Calculated properties

compound; space group; theory; intraband plasma frequency [eV]; root mean square (RMS) electron velocity on the Fermi surface [×10⁵ m/s]; λ × ρ0 [×10⁻¹⁶ Ω m²]; minimum plasma frequency [eV]; maximum plasma frequency [eV]; figure of merit ρλ along the optimal transport axis [×10⁻¹⁶ Ω m²]
U2Pd2In; P4/mbm; DFT (r2SCAN); 2.64; 2.46; 19.9; 2.40; 3.06; 14.7